formula	space group	theory	result
Nb2Cr3Ir	P63/mmc	r2SCAN	d_NN(Cr–Cr) 2.35 Å; first-neighbor distance r(Cr–Ir) 2.56 Å; first-neighbor distance r(Nb–Cr) 2.90 Å
C₁₃H₁₄N₆O₃	P-1, triclinic	r²SCAN+rVV10	first-neighbor distance r(C–H) 1.08 Å; d_NN(N–N) 1.13 Å; first-neighbor distance r(C–O) 1.21 Å; d_NN(C–C) 1.38 Å; first-neighbor distance r(C–N) 1.45 Å
Sc3MgGa	Cmcm	r2SCAN	first-neighbor distance r(Sc–Ga) 2.95 Å; first-neighbor distance r(Sc–Mg) 2.98 Å
La₂YSb₃	Immm, orthorhombic	r²SCAN+rVV10	first-neighbor distance r(Y–Sb) 3.14 Å; first-neighbor distance r(La–Sb) 3.22 Å
Mn₃AlB₄	Pmmm, orthorhombic	r2SCAN	d_NN(B–B) 1.75 Å; first-neighbor distance r(Mn–B) 2.16 Å; first-neighbor distance r(Al–B) 2.28 Å
Mg₈Ag₂Sn	C2/m, monoclinic	r2SCAN	first-neighbor distance r(Mg–Ag) 2.71 Å; first-neighbor distance r(Mg–Sn) 2.95 Å
Pd2HfAl	P63/mmc	r2SCAN	first-neighbor distance r(Pd–Al) 2.57 Å; first-neighbor distance r(Pd–Hf) 2.83 Å
Ge4SeS3	Pm	r²SCAN+rVV10	first-neighbor distance r(Ge–S) 2.36 Å; first-neighbor distance r(Ge–Se) 2.52 Å
SrLa2Se4	Cmcm	r²SCAN+rVV10	first-neighbor distance r(La–Se) 2.91 Å; first-neighbor distance r(Sr–Se) 3.04 Å
S	P3221	r²SCAN+rVV10	d_NN(S–S) 2.06 Å
LiHAt	C2/m, monoclinic	r²SCAN+rVV10	d_NN(H–H) 0.74 Å; first-neighbor distance r(Li–At) 2.85 Å
Nb₆RhIr	Pm-3, cubic	r2SCAN	d_NN(Nb–Nb) 2.57 Å; first-neighbor distance r(Nb–Ir) 2.88 Å; first-neighbor distance r(Nb–Rh) 2.88 Å
Ce₂Ni₃BeSi₄	P-4m2, tetragonal	r2SCAN	first-neighbor distance r(Ni–Si) 2.31 Å; first-neighbor distance r(Be–Si) 2.34 Å; first-neighbor distance r(Ce–Si) 3.03 Å
TbGa₃(BO₃)₄	R32, rhombohedral	r2SCAN	first-neighbor distance r(B–O) 1.37 Å; first-neighbor distance r(Ga–O) 1.93 Å; first-neighbor distance r(Tb–O) 2.34 Å
CaCeNb₂O₈	I-4, tetragonal	r2SCAN	first-neighbor distance r(Nb–O) 1.87 Å; first-neighbor distance r(Ce–O) 2.34 Å; first-neighbor distance r(Ca–O) 2.40 Å
CsPO2N2H4	P43212	r2SCAN	first-neighbor distance r(N–H) 1.02 Å; first-neighbor distance r(P–O) 1.51 Å; first-neighbor distance r(Cs–O) 3.12 Å
YSc₂MgO	P4/mmm, tetragonal	r2SCAN	first-neighbor distance r(Sc–O) 2.26 Å; first-neighbor distance r(Y–O) 2.39 Å; first-neighbor distance r(Y–Mg) 3.20 Å
Cr23C6-type Mo₂Co₂₁B₆	-	r2SCAN	first-neighbor distance r(Co–B) 2.06 Å; d_NN(Co–Co) 2.32 Å; first-neighbor distance r(Mo–Co) 2.38 Å
Ti₂NiPdSn₂	Pm, monoclinic	r2SCAN	first-neighbor distance r(Ti–Ni) 2.51 Å; first-neighbor distance r(Ni–Sn) 2.55 Å; first-neighbor distance r(Ti–Pd) 2.62 Å
La₂Mg₄IrAu	Amm2, orthorhombic	r2SCAN	first-neighbor distance r(Mg–Ir) 2.77 Å; first-neighbor distance r(Mg–Au) 2.87 Å; first-neighbor distance r(La–Ir) 2.93 Å; first-neighbor distance r(La–Au) 3.01 Å
TlH₆As₃O₁₁	C2/m, monoclinic	r2SCAN	first-neighbor distance r(H–O) 0.99 Å; first-neighbor distance r(As–O) 1.64 Å; first-neighbor distance r(Tl–O) 2.86 Å
C₉H₁₀HoNO₉	P-1, triclinic	r²SCAN+rVV10	first-neighbor distance r(H–O) 0.97 Å; first-neighbor distance r(N–H) 1.03 Å; first-neighbor distance r(H–C) 1.08 Å; first-neighbor distance r(C–O) 1.24 Å; first-neighbor distance r(N–C) 1.36 Å; d_NN(C–C) 1.37 Å
Zr3Ag2Ga4	C2/m	r2SCAN	d_NN(Ga–Ga) 2.53 Å; first-neighbor distance r(Ag–Ga) 2.54 Å; first-neighbor distance r(Zr–Ga) 2.90 Å
Sc3Mg4Au4	Immm	r2SCAN	first-neighbor distance r(Mg–Au) 2.73 Å; first-neighbor distance r(Sc–Au) 2.83 Å
TiTaMo	Cmcm	r2SCAN	first-neighbor distance r(Ti–Mo) 2.63 Å; first-neighbor distance r(Ta–Mo) 2.77 Å
CaPd₂Al₃	P6/mmm, hexagonal	r2SCAN	first-neighbor distance r(Pd–Al) 2.61 Å; first-neighbor distance r(Ca–Pd) 3.15 Å
CuFeI4	I-4	r²SCAN+U+rVV10	first-neighbor distance r(Fe–I) 2.58 Å; first-neighbor distance r(Cu–I) 2.59 Å
BaAu2Ga5	Immm	r2SCAN	first-neighbor distance r(Au–Ga) 2.50 Å; first-neighbor distance r(Ba–Au) 3.47 Å
FeN₂	Pnnm, orthorhombic	r2SCAN	d_NN(N–N) 1.33 Å; first-neighbor distance r(Fe–N) 1.96 Å
Ca₂DyUO₆	R3, rhombohedral	r²SCAN+U	first-neighbor distance r(U–O) 2.16 Å; first-neighbor distance r(Dy–O) 2.23 Å; first-neighbor distance r(Ca–O) 2.32 Å
Ba₂Ca₁₂Ga₇	P-6, hexagonal	r2SCAN	first-neighbor distance r(Ca–Ga) 3.07 Å; first-neighbor distance r(Ba–Ga) 3.84 Å
C₁₅H₂₀O₃	Cc, monoclinic	r²SCAN+rVV10	first-neighbor distance r(C–H) 1.08 Å; first-neighbor distance r(C–O) 1.21 Å; d_NN(C–C) 1.33 Å